Within r2SCAN+rVV10, C2H10AlB5N2O10 (space group Pc) is found to have a DOS effective mass md* of the conduction band of 1.2 mₑ, an effective conduction band density of states (300 K) of 3.4e+19 cm⁻³, a CB1–CB2 separation of 0.57 eV, a hole density-of-states effective mass of 27 mₑ, a Nv at 300 K of 3.5e+21 cm⁻³ and a VB1–VB2 splitting of 0.00 eV.